Simulation summary

Task: estimate the r2SCAN result for Ta4MoCr (P4/mmm).
Answer: interband ε2 at 0.5 eV 83, interband ε2 at 0.75 eV 36, interband ε2 at 1 eV 28, interband ε2 at 1.25 eV 25, interband ε2 at 1.5 eV 22 and interband ε2 at 2 eV 23

Q: What does r2SCAN give for Sr3Ca2Rh2 (C2/m)?
A: The interband ε2 at 3 eV is 6.9 and the interband ε2 at 5 eV is 2.7.

Task: estimate the r2SCAN result for NbV5W6 (Immm).
Answer: interband ε2 at 0.5 eV 53, interband ε2 at 0.75 eV 31, interband ε2 at 1 eV 27, interband ε2 at 1.25 eV 25, interband ε2 at 1.5 eV 25 and interband ε2 at 2 eV 24

Q: What does r2SCAN give for Y6Pd2Al (Immm)?
A: The interband ε2 at 3 eV is 8.9 and the interband ε2 at 5 eV is 6.3.